crystal  system  method  remark  barrier to splitting gaseous O2 in RPBE [eV]
η2-AlCu  (0 1 0) facet  RPBE  on (010), nearest to Al  0.00